NbPt3S8 (P-3m1) by PBEsol+DMFT → γ_el 7.56 mJ/(mol K²)
tetragonal Ca3LaFe4C4 (I4mm), -1.5% equibiaxial strain in (100) by PBEsol+DMFT → γ_el 25.37 mJ/(mol K²)
tetragonal LaCoGeN (P4/nmm) by PBEsol+DMFT → γ_el 4.920 mJ/(mol K²)
trigonal TiSnO (P3m1) by PBEsol+DMFT → γ_el 4.293 mJ/(mol K²)
monoclinic PtZn4Co4 (Cm) by PBEsol+DMFT → γ_el 92.88 mJ/(mol K²)
tetragonal ScMo2Si2 (P4/mbm) by PBEsol+DMFT → γ_el 10.005 mJ/(mol K²)
tetragonal Co2As (I4/mmm) by PBEsol+DMFT → γ_el 6.213 mJ/(mol K²)
tetragonal Sr2ZrPdO6 (P4/mmm), ordering with P4/mmm symmetry, 33% of pairs unlike by PBEsol+DMFT → γ_el 2.07 mJ/(mol K²)
monoclinic Na2VS2F (C2/m), at p = 4 GPa by PBEsol+DMFT → γ_el 7.698 mJ/(mol K²)
tetragonal PdPt7Si4 (I-42m) by PBEsol+DMFT → γ_el 6.74 mJ/(mol K²)
TiOsGa2 (F-43m) by PBEsol+DMFT → γ_el 1.928 mJ/(mol K²)
V2Se5 (C2/c) by PBEsol+DMFT → γ_el 37.555 mJ/(mol K²)
Nb2Ta2CN3 (P3m1) by PBEsol+DMFT → γ_el 10.288 mJ/(mol K²)
rhombohedral Ni2Ag3 (R-3m) by PBEsol+DMFT → γ_el 22.290 mJ/(mol K²)
tetragonal Ti3TaCoAl5 (P4mm) by PBEsol+DMFT → γ_el 23.91 mJ/(mol K²)
orthorhombic Ti3TaC3 (Cmcm), -1.6% equibiaxial strain in (010) by PBEsol+DMFT → γ_el 6.363 mJ/(mol K²)
triclinic Ni12AlAgCu2 (P-1) by PBEsol+DMFT → γ_el 174.1 mJ/(mol K²)
hexagonal NbC (P-6m2) by PBEsol+DMFT → γ_el 4.296 mJ/(mol K²) [lab value: NbC (Fm-3m): Sommerfeld coefficient 2.6 mJ/(mol K²) (low-temperature specific heat)]
hexagonal Nb2CrFe3 (P6_3/mmc), uniaxially strained by +1.2% along [0001] by PBEsol+DMFT → γ_el 38.964 mJ/(mol K²)
tetragonal Ti4C3 (I4/mmm) by PBEsol+DMFT → γ_el 6.580 mJ/(mol K²)
TaTiGeSi3 (C2) by PBEsol+DMFT → γ_el 3.840 mJ/(mol K²)
orthorhombic ZrNbSi (Ima2) by PBEsol+DMFT → γ_el 4.845 mJ/(mol K²)
orthorhombic NiB (Cmcm), applied [010]–[100] shear of +4.5% by PBEsol+DMFT → γ_el 1.446 mJ/(mol K²)
tetragonal Y3Ru2Au (P4/mmm) by PBEsol+DMFT → γ_el 9.300 mJ/(mol K²)